DFT results

Q: What does r²SCAN+rVV10 give for CuLi2Sb in F-43m?
A: The density is 5.36 g/cm³ and the cohesive energy is 3.01 eV/atom.

Experiment gives Yb3O4Br (phase not stated) a density of 8.367 g/cm³ (orthorhombic).
Q: What does r²SCAN+rVV10 give for Yb3O4Br in Cmcm?
A: The density is 8.51 g/cm³, the energy above competing phases is 21 meV/atom and the cohesive energy is 5.73 eV/atom.

Q: What does r²SCAN+U+rVV10 give for Ga(OH)3·H2O in Pc (no spin)?
A: The density is 3.46 g/cm³.

Q: What does r²SCAN+U give for CaLaFeO4 in I4mm?
A: The density is 5.43 g/cm³ and the energy above competing phases is 61 meV/atom.

Q: What does r2SCAN meta-GGA give for ordered K0.5Li1.5Au in P4/nmm (no spin)?
A: The density is 4.78 g/cm³, the cohesive energy is 2.43 eV/atom and the states at Fermi level is 0.354 per eV per atom.

Task: estimate the r2SCAN meta-GGA result for MgLa2 in I4/mmm.
Answer: density 4.93 g/cm³, cohesive energy 3.28 eV/atom and states at Fermi level 0.69 per eV per atom

Experimentally, AlTi2C (P63/mmc) has a density of 4.1 g/cm³ (211 MAX phase) and a = 3.04, c = 13.6 Å (MAX phase).
Q: What does DFT (PBEsol) give for AlTi2C MAX phase?
A: The density is 4.107 g/cm³, the mean distance to the nearest neighbour is 2.285 Å, the lattice constant a is 3.037 Å, the lattice constant c is 13.64 Å and the mean distance from the Al site to its 12 nearest neighbours is 2.954 Å.

Q: What does r2SCAN meta-GGA give for Cs2AgBiF6 in Fm-3m?
A: The density is 5.64 g/cm³ and the cohesive energy is 3.66 eV/atom.

Q: What does r²SCAN+rVV10 give for PtPd2Li2S4 in C2/m?
A: The density is 6.05 g/cm³ and the cohesive energy is 4.16 eV/atom.

As measured, RuSi (Pm-3m) has a density of 8.5 g/cm³ (β, B2).
Q: What does DFT (PBE) give for CsCl-type RuSi?
A: The density is 8.47 g/cm³, the energy above competing phases is 7 meV/atom, the cohesive energy is 6.29 eV/atom and the states at Fermi level is 0.14 per eV per atom.

Q: What does r2SCAN meta-GGA give for NbTiC in Cmmm?
A: The density is 6.19 g/cm³, the cohesive energy is 6.89 eV/atom and the states at Fermi level is 0.45 per eV per atom.

In the lab, SrF2 (Fm-3m) shows a density of 4.24 g/cm³ (293 K) and a = 5.784 Å (fluorite type).
Task: estimate the DFT (PBEsol) result for strontiofluorite (SrF2).
Answer: density 4.355 g/cm³, mean distance to the nearest neighbour 2.496 Å, lattice constant a 5.765 Å and mean distance from the F site to its 4 nearest neighbours 2.496 Å

Q: What does r2SCAN meta-GGA give for rock-salt CoH?
A: The density is 7.42 g/cm³ and the cohesive energy is 3.45 eV/atom.

Experimentally, BiF3 (Fm-3m) has a density of 8.3 g/cm³ (cubic, 298 K). Experimentally, BiF3 (phase not stated) has a cohesive energy of 3.47 eV per atom (heats of formation).
Task: estimate the DFT (PBE) result for BiF3 in Fm-3m.
Answer: density 9.12 g/cm³, energy above competing phases 269 meV/atom and cohesive energy 3.65 eV/atom

Task: estimate the r2SCAN meta-GGA result for Fe3P4Se2 in P21/c.
Answer: density 5.99 g/cm³, energy above competing phases 4 meV/atom and cohesive energy 4.02 eV/atom

Q: What does r2SCAN meta-GGA give for TiRu2Si in Fm-3m?
A: The density is 8.72 g/cm³, the energy above competing phases is -141 meV/atom and the cohesive energy is 6.45 eV/atom.